Simulation summary

At the r2SCAN level, V5Cr4Au in P4/mmm shows a density of states at the Fermi level with spin-orbit coupling of 0.82 per eV per atom.
At the r2SCAN level, InP3O9 (indium metaphosphate) in No. 9 (at 600 kelvin) shows a lattice thermal conductivity along the a axis of 1.2 W/(m K), a b-axis lattice thermal conductivity of 1.2 W/(m K) and a LTC along the c-axis of 1.3 W/(m K).